Simulation summary

formula	space group	method	result
rock-salt scandium nitride	Fm-3m	PBE	cell volume 92.22 Å³; number of formula units Z 4; volume per atom 11.53 Å³
MgZnSe2	P6_3mc	PET-OMAD-S+D3(BJ) (machine-learned potential)	cell volume 187.4 Å³; number of formula units Z 2